First-principles data

We ran HSE06 with spin–orbit coupling on valence-band holes in potassium silver sulfide (K₂Ag₄S₃) (C2/m) and found that its thermopower at 300 K for a doping level of 1e+18 cm⁻³ is 480 μV/K, its thermopower at 300 K for a doping level of 1e+19 cm⁻³ is 287 μV/K, its thermopower at 300 K for a doping level of 1e+20 cm⁻³ is 121 μV/K and its thermopower at 300 K for a doping level of 1e+21 cm⁻³ is 22 μV/K. We ran HSE06 with spin–orbit coupling on holes in Sr2SnSbP (P21/m) and found that its thermopower at 300 K for a doping level of 1e+18 cm⁻³ is 604 μV/K, its thermopower at 300 K for a doping level of 1e+19 cm⁻³ is 406 μV/K, its thermopower at 300 K for a doping level of 1e+20 cm⁻³ is 211 μV/K and its thermopower at 300 K for a doping level of 1e+21 cm⁻³ is 35 μV/K.